Crystal & Space group & Method & Result \\
\hline
K$_{3}$NaV$_{2}$O$_{7}$ & C2/m, No. 12 & r2SCAN meta-GGA & hole mass (at 5° from [10−1]) 3.0 m_e; hole mass (along b) 3.7 m_e; hole mass (at 26° from the normal to the ab plane) 23 m_e \\
MnCl$_{3}$ & C2/c, No. 15 & r2SCAN+U+rVV10 & hole mass (at 18° from [10−1]) 6.9 m_e; hole mass (at 14° from [101]) 21 m_e; hole mass (along b) 23 m_e \\